Computed values

| Crystal | Symmetry | System | Theory | Surface energy [J/m²] |
|---|---|---|---|---|
| ditantalum carbide | R3̄m, rhombohedral | (101̄7) surface | r2SCAN+D4 | 2.9 |